First-principles data

* lanthanum oxyorthosilicate (La2SiO5) (C2/c), at a temperature of 600 K: r2SCAN lattice thermal conductivity 1.1 W/(m K), isotopically pure lattice thermal conductivity 1.2 W/(m K), lattice thermal conductivity in 100 nm grains 1.1 W/(m K), lattice thermal diffusivity 0.49 mm²/s, isochoric heat capacity 2.33 MJ/(m³ K), heat capacity weighted anharmonic linewidth percent of frequency 7.2
* Ca2O4Pt (Pbam): r²SCAN+rVV10 (remark: doubtful: it includes the strain energy of another functional's geometry) energy of formation -2.28 eV/atom
* Co2NiTa (P4/mmm): PET-OMat-S (machine-learned potential) volume 12.1 Å³/atom
* AlAu2GeLa (P4/nmm): r2SCAN states at Fermi level with spin-orbit coupling 0.34 per eV per atom